Mobile holes (h⁺) in Ba2SrF6 (space group Immm) was studied in r2SCAN with spin–orbit coupling (remark: The holes are so heavy that they may hop rather than move in bands, which the calculation assumes), where its Seebeck coefficient at 300 K and a carrier concentration of 1e+18 cm⁻³ equals 815 uV/K, its Seebeck coefficient at 300 K and a carrier concentration of 1e+19 cm⁻³ equals 616 uV/K, its Seebeck coefficient at 300 K and a carrier concentration of 1e+20 cm⁻³ equals 418 uV/K and its Seebeck coefficient at 300 K and a carrier concentration of 1e+21 cm⁻³ equals 220 uV/K.
Mobile holes (h⁺) in TiRhAs (space group F-43m) was studied in r2SCAN with spin–orbit coupling (remark: The undoped crystal's own electrons and holes change the coefficient by 10 μV/K or more up to 10¹⁸ per cm³ at 900 K, and the second set's often at heavier doping and lower temperature too. Those values hang on the gap, and on giving electrons and holes the same relaxation time. r2SCAN usually makes a gap too narrow. HSE06 gives these bands a gap of 1.59 eV), where its Seebeck coefficient at 300 K and a carrier concentration of 1e+18 cm⁻³ equals 561 uV/K, its Seebeck coefficient at 300 K and a carrier concentration of 1e+19 cm⁻³ equals 365 uV/K, its Seebeck coefficient at 300 K and a carrier concentration of 1e+20 cm⁻³ equals 187 uV/K and its Seebeck coefficient at 300 K and a carrier concentration of 1e+21 cm⁻³ equals 72 uV/K.
Electrons in CaCrO4 (space group I41/amd) was studied in r2SCAN with spin–orbit coupling, where its Seebeck coefficient at 300 K and a carrier concentration of 1e+18 cm⁻³ equals -538 uV/K, its Seebeck coefficient at 300 K and a carrier concentration of 1e+19 cm⁻³ equals -341 uV/K, its Seebeck coefficient at 300 K and a carrier concentration of 1e+20 cm⁻³ equals -158 uV/K and its Seebeck coefficient at 300 K and a carrier concentration of 1e+21 cm⁻³ equals -45 uV/K.
Holes in SbS (space group P-3m1) was studied in HSE06 with spin–orbit coupling, where its Seebeck coefficient at 300 K and a carrier concentration of 1e+18 cm⁻³ equals -71 uV/K, its Seebeck coefficient at 300 K and a carrier concentration of 1e+19 cm⁻³ equals -29 uV/K, its Seebeck coefficient at 300 K and a carrier concentration of 1e+20 cm⁻³ equals 84 uV/K and its Seebeck coefficient at 300 K and a carrier concentration of 1e+21 cm⁻³ equals 11 uV/K.
Mobile holes (h⁺) in MgZnSeS (space group P3m1) was studied in r2SCAN with spin–orbit coupling, where its Seebeck coefficient at 300 K and a carrier concentration of 1e+18 cm⁻³ equals 475 uV/K, its Seebeck coefficient at 300 K and a carrier concentration of 1e+19 cm⁻³ equals 283 uV/K, its Seebeck coefficient at 300 K and a carrier concentration of 1e+20 cm⁻³ equals 126 uV/K and its Seebeck coefficient at 300 K and a carrier concentration of 1e+21 cm⁻³ equals 49 uV/K.
Within HSE06 with spin–orbit coupling, electron carriers in calcite-type InBO3 (space group R-3c) is found to have a Seebeck coefficient at 300 K and a carrier concentration of 1e+18 cm⁻³ of -394 uV/K, a Seebeck coefficient at 300 K and a carrier concentration of 1e+19 cm⁻³ of -205 uV/K and a Seebeck coefficient at 300 K and a carrier concentration of 1e+20 cm⁻³ of -64 uV/K.
Within HSE06 with spin–orbit coupling, electron carriers in Sb2Se2S (space group R3m) is found to have a Seebeck coefficient at 300 K and a carrier concentration of 1e+18 cm⁻³ of -327 uV/K, a Seebeck coefficient at 300 K and a carrier concentration of 1e+19 cm⁻³ of -148 uV/K and a Seebeck coefficient at 300 K and a carrier concentration of 1e+20 cm⁻³ of -53 uV/K.
Holes in HfZrON2 (space group I4mm) was studied in r2SCAN with spin–orbit coupling, where its Seebeck coefficient at 300 K and a carrier concentration of 1e+18 cm⁻³ equals 682 uV/K, its Seebeck coefficient at 300 K and a carrier concentration of 1e+19 cm⁻³ equals 484 uV/K, its Seebeck coefficient at 300 K and a carrier concentration of 1e+20 cm⁻³ equals 286 uV/K and its Seebeck coefficient at 300 K and a carrier concentration of 1e+21 cm⁻³ equals 97 uV/K.
Within r2SCAN with spin–orbit coupling, mobile holes (h⁺) in Nb2O5 (space group P21/m) is found to have a Seebeck coefficient at 300 K and a carrier concentration of 1e+18 cm⁻³ of 678 uV/K, a Seebeck coefficient at 300 K and a carrier concentration of 1e+19 cm⁻³ of 480 uV/K, a Seebeck coefficient at 300 K and a carrier concentration of 1e+20 cm⁻³ of 287 uV/K and a Seebeck coefficient at 300 K and a carrier concentration of 1e+21 cm⁻³ of 135 uV/K.
Within r2SCAN with spin–orbit coupling, mobile holes (h⁺) in Ge3SiO8 (space group P3221) (remark: The holes are so heavy that they may hop rather than move in bands, which the calculation assumes) is found to have a Seebeck coefficient at 300 K and a carrier concentration of 1e+18 cm⁻³ of 809 uV/K, a Seebeck coefficient at 300 K and a carrier concentration of 1e+19 cm⁻³ of 611 uV/K, a Seebeck coefficient at 300 K and a carrier concentration of 1e+20 cm⁻³ of 412 uV/K and a Seebeck coefficient at 300 K and a carrier concentration of 1e+21 cm⁻³ of 216 uV/K.
Within HSE06 with spin–orbit coupling, holes in Mg5Si2O8F2 (space group P21/c) is found to have a Seebeck coefficient at 300 K and a carrier concentration of 1e+18 cm⁻³ of 698 uV/K, a Seebeck coefficient at 300 K and a carrier concentration of 1e+19 cm⁻³ of 499 uV/K, a Seebeck coefficient at 300 K and a carrier concentration of 1e+20 cm⁻³ of 303 uV/K and a Seebeck coefficient at 300 K and a carrier concentration of 1e+21 cm⁻³ of 117 uV/K.
Within r2SCAN with spin–orbit coupling, electron carriers in Mg2Cd2Te3Se (space group C2) is found to have a Seebeck coefficient at 300 K and a carrier concentration of 1e+18 cm⁻³ of -267 uV/K, a Seebeck coefficient at 300 K and a carrier concentration of 1e+19 cm⁻³ of -102 uV/K and a Seebeck coefficient at 300 K and a carrier concentration of 1e+20 cm⁻³ of -27 uV/K.
Within HSE06 with spin–orbit coupling, mobile holes (h⁺) in Ag3PO4 (space group I-42m) is found to have a Seebeck coefficient at 300 K and a carrier concentration of 1e+18 cm⁻³ of 653 uV/K, a Seebeck coefficient at 300 K and a carrier concentration of 1e+19 cm⁻³ of 456 uV/K, a Seebeck coefficient at 300 K and a carrier concentration of 1e+20 cm⁻³ of 266 uV/K and a Seebeck coefficient at 300 K and a carrier concentration of 1e+21 cm⁻³ of 108 uV/K.
Electron carriers in BaB12H12 (space group P31c) was studied in HSE06 with spin–orbit coupling, where its Seebeck coefficient at 300 K and a carrier concentration of 1e+18 cm⁻³ equals -472 uV/K, its Seebeck coefficient at 300 K and a carrier concentration of 1e+19 cm⁻³ equals -282 uV/K, its Seebeck coefficient at 300 K and a carrier concentration of 1e+20 cm⁻³ equals -144 uV/K and its Seebeck coefficient at 300 K and a carrier concentration of 1e+21 cm⁻³ equals -99 uV/K.
Electron carriers in Co3InSnS2 (space group R-3m) was studied in HSE06 with spin–orbit coupling, where its Seebeck coefficient at 300 K and a carrier concentration of 1e+18 cm⁻³ equals -733 uV/K, its Seebeck coefficient at 300 K and a carrier concentration of 1e+19 cm⁻³ equals -535 uV/K, its Seebeck coefficient at 300 K and a carrier concentration of 1e+20 cm⁻³ equals -338 uV/K and its Seebeck coefficient at 300 K and a carrier concentration of 1e+21 cm⁻³ equals -156 uV/K.
Within r2SCAN with spin–orbit coupling, mobile holes (h⁺) in Sr4PtTi3O12 (space group P4/m) (remark: The undoped crystal's own electrons and holes change the coefficient by 10 μV/K or more up to 10¹⁸ per cm³ at 900 K, and the second set's often at heavier doping and lower temperature too. Those values hang on the gap, and on giving electrons and holes the same relaxation time. r2SCAN usually makes a gap too narrow. HSE06 gives these bands a gap of 2.66 eV) is found to have a Seebeck coefficient at 300 K and a carrier concentration of 1e+18 cm⁻³ of 660 uV/K, a Seebeck coefficient at 300 K and a carrier concentration of 1e+19 cm⁻³ of 462 uV/K, a Seebeck coefficient at 300 K and a carrier concentration of 1e+20 cm⁻³ of 267 uV/K and a Seebeck coefficient at 300 K and a carrier concentration of 1e+21 cm⁻³ of 85 uV/K.
Electron carriers in sodalite-type Ca4Al6O13 was studied in r2SCAN with spin–orbit coupling, where its Seebeck coefficient at 300 K and a carrier concentration of 1e+18 cm⁻³ equals -399 uV/K, its Seebeck coefficient at 300 K and a carrier concentration of 1e+19 cm⁻³ equals -208 uV/K and its Seebeck coefficient at 300 K and a carrier concentration of 1e+20 cm⁻³ equals -66 uV/K.
Within r2SCAN with spin–orbit coupling, electron carriers in beta-GeS2 (space group P21/c) is found to have a Seebeck coefficient at 300 K and a carrier concentration of 1e+18 cm⁻³ of -551 uV/K, a Seebeck coefficient at 300 K and a carrier concentration of 1e+19 cm⁻³ of -354 uV/K, a Seebeck coefficient at 300 K and a carrier concentration of 1e+20 cm⁻³ of -163 uV/K and a Seebeck coefficient at 300 K and a carrier concentration of 1e+21 cm⁻³ of -9 uV/K.
Electron carriers in Ag2ZnSiSe4 (space group I-4) was studied in HSE06 with spin–orbit coupling, where its Seebeck coefficient at 300 K and a carrier concentration of 1e+18 cm⁻³ equals -255 uV/K, its Seebeck coefficient at 300 K and a carrier concentration of 1e+19 cm⁻³ equals -94 uV/K and its Seebeck coefficient at 300 K and a carrier concentration of 1e+20 cm⁻³ equals -25 uV/K.
Within r2SCAN with spin–orbit coupling, holes in pyrochlore Bi2Sn2O7 (space group Fd-3m) (remark: The holes are so heavy that they may hop rather than move in bands, which the calculation assumes) is found to have a Seebeck coefficient at 300 K and a carrier concentration of 1e+18 cm⁻³ of 811 uV/K, a Seebeck coefficient at 300 K and a carrier concentration of 1e+19 cm⁻³ of 613 uV/K, a Seebeck coefficient at 300 K and a carrier concentration of 1e+20 cm⁻³ of 414 uV/K and a Seebeck coefficient at 300 K and a carrier concentration of 1e+21 cm⁻³ of 214 uV/K.
Within HSE06 with spin–orbit coupling, electron carriers in ZrOTe (space group P4/nmm) is found to have a Seebeck coefficient at 300 K and a carrier concentration of 1e+18 cm⁻³ of -639 uV/K, a Seebeck coefficient at 300 K and a carrier concentration of 1e+19 cm⁻³ of -441 uV/K, a Seebeck coefficient at 300 K and a carrier concentration of 1e+20 cm⁻³ of -249 uV/K and a Seebeck coefficient at 300 K and a carrier concentration of 1e+21 cm⁻³ of -94 uV/K.
Within HSE06 with spin–orbit coupling, electron carriers in BeSnAsP (space group Cc) is found to have a Seebeck coefficient at 300 K and a carrier concentration of 1e+18 cm⁻³ of -459 uV/K, a Seebeck coefficient at 300 K and a carrier concentration of 1e+19 cm⁻³ of -265 uV/K, a Seebeck coefficient at 300 K and a carrier concentration of 1e+20 cm⁻³ of -99 uV/K and a Seebeck coefficient at 300 K and a carrier concentration of 1e+21 cm⁻³ of -42 uV/K.
Electron carriers in Zn8TeSe7 (space group F-43m) was studied in HSE06 with spin–orbit coupling, where its Seebeck coefficient at 300 K and a carrier concentration of 1e+18 cm⁻³ equals -242 uV/K, its Seebeck coefficient at 300 K and a carrier concentration of 1e+19 cm⁻³ equals -87 uV/K and its Seebeck coefficient at 300 K and a carrier concentration of 1e+20 cm⁻³ equals -23 uV/K.
Within r2SCAN with spin–orbit coupling, mobile holes (h⁺) in SrSiO3 (space group Pm-3m) is found to have a Seebeck coefficient at 300 K and a carrier concentration of 1e+18 cm⁻³ of 687 uV/K, a Seebeck coefficient at 300 K and a carrier concentration of 1e+19 cm⁻³ of 490 uV/K, a Seebeck coefficient at 300 K and a carrier concentration of 1e+20 cm⁻³ of 296 uV/K and a Seebeck coefficient at 300 K and a carrier concentration of 1e+21 cm⁻³ of 129 uV/K.
Within r2SCAN with spin–orbit coupling, mobile holes (h⁺) in HgZnTe2 (space group Pmn21) (remark: The undoped crystal's own electrons and holes change the coefficient by 10 μV/K or more up to 10¹⁸ per cm³ at 600 K and up to 10¹⁹ at 900 K, and the second set's often at heavier doping and lower temperature too. Those values, of which some even have their sign reversed, hang on the gap, and on giving electrons and holes the same relaxation time. r2SCAN usually makes a gap too narrow. HSE06 gives these bands a gap of 0.72 eV) is found to have a Seebeck coefficient at 300 K and a carrier concentration of 1e+18 cm⁻³ of 344 uV/K, a Seebeck coefficient at 300 K and a carrier concentration of 1e+19 cm⁻³ of 175 uV/K, a Seebeck coefficient at 300 K and a carrier concentration of 1e+20 cm⁻³ of 75 uV/K and a Seebeck coefficient at 300 K and a carrier concentration of 1e+21 cm⁻³ of 27 uV/K.
Electron carriers in Sr2SnTe3 (space group Immm) was studied in r2SCAN with spin–orbit coupling, where its Seebeck coefficient at 300 K and a carrier concentration of 1e+18 cm⁻³ equals -493 uV/K, its Seebeck coefficient at 300 K and a carrier concentration of 1e+19 cm⁻³ equals -297 uV/K, its Seebeck coefficient at 300 K and a carrier concentration of 1e+20 cm⁻³ equals -112 uV/K and its Seebeck coefficient at 300 K and a carrier concentration of 1e+21 cm⁻³ equals -23 uV/K.
Electrons in RbNdTa2O7 (space group P4/mmm) was studied in DFT-HSE06, where its Seebeck coefficient at 300 K and a carrier concentration of 1e+18 cm⁻³ equals -468 uV/K, its Seebeck coefficient at 300 K and a carrier concentration of 1e+19 cm⁻³ equals -270 uV/K, its Seebeck coefficient at 300 K and a carrier concentration of 1e+20 cm⁻³ equals -83 uV/K and its Seebeck coefficient at 300 K and a carrier concentration of 1e+21 cm⁻³ equals -19 uV/K.
Mobile holes (h⁺) in ErCuPb (space group P63mc) was studied in r2SCAN with spin–orbit coupling (remark: The undoped crystal's own electrons and holes change the coefficient by 10 μV/K or more up to 10²⁰ per cm³ at 300 K, up to 10²¹ at 600 K and up to 10²¹ at 900 K, and the second set's often at heavier doping and lower temperature too. Those values, of which some even have their sign reversed, hang on the overlap, and on giving electrons and holes the same relaxation time. r2SCAN can close a real gap. In the DFT code and without spin-orbit coupling, HSE06 gives these bands no gap), where its Seebeck coefficient at 300 K and a carrier concentration of 1e+18 cm⁻³ equals -14 uV/K, its Seebeck coefficient at 300 K and a carrier concentration of 1e+19 cm⁻³ equals -14 uV/K, its Seebeck coefficient at 300 K and a carrier concentration of 1e+20 cm⁻³ equals -15 uV/K and its Seebeck coefficient at 300 K and a carrier concentration of 1e+21 cm⁻³ equals 5 uV/K.
Within r2SCAN with spin–orbit coupling, holes in YBi2O4Cl (space group P4/mmm) is found to have a Seebeck coefficient at 300 K and a carrier concentration of 1e+18 cm⁻³ of 577 uV/K, a Seebeck coefficient at 300 K and a carrier concentration of 1e+19 cm⁻³ of 380 uV/K, a Seebeck coefficient at 300 K and a carrier concentration of 1e+20 cm⁻³ of 193 uV/K and a Seebeck coefficient at 300 K and a carrier concentration of 1e+21 cm⁻³ of 73 uV/K.
Within r2SCAN with spin–orbit coupling, electron carriers in ZrSiSe (space group P4/nmm) (remark: The undoped crystal's own electrons and holes change the coefficient by 10 μV/K or more up to 10²⁰ per cm³ at 300 K, up to 10²¹ at 600 K and up to 10²¹ at 900 K, and the second set's often at heavier doping and lower temperature too. Those values, of which some even have their sign reversed, hang on the overlap, and on giving electrons and holes the same relaxation time. r2SCAN can close a real gap. HSE06 gives these bands no gap) is found to have a Seebeck coefficient at 300 K and a carrier concentration of 1e+20 cm⁻³ of -17 uV/K and a Seebeck coefficient at 300 K and a carrier concentration of 1e+21 cm⁻³ of -39 uV/K.
Holes in LiGaMo2O8 (space group P-1) was studied in HSE06 with spin–orbit coupling (remark: The holes are so heavy that they may hop rather than move in bands, which the calculation assumes), where its Seebeck coefficient at 300 K and a carrier concentration of 1e+18 cm⁻³ equals 757 uV/K, its Seebeck coefficient at 300 K and a carrier concentration of 1e+19 cm⁻³ equals 559 uV/K, its Seebeck coefficient at 300 K and a carrier concentration of 1e+20 cm⁻³ equals 360 uV/K and its Seebeck coefficient at 300 K and a carrier concentration of 1e+21 cm⁻³ equals 158 uV/K.
Within HSE06 with spin–orbit coupling, electrons in Sb2Te3 (space group P-3m1) is found to have a Seebeck coefficient at 300 K and a carrier concentration of 1e+18 cm⁻³ of -288 uV/K, a Seebeck coefficient at 300 K and a carrier concentration of 1e+19 cm⁻³ of -153 uV/K and a Seebeck coefficient at 300 K and a carrier concentration of 1e+20 cm⁻³ of -58 uV/K.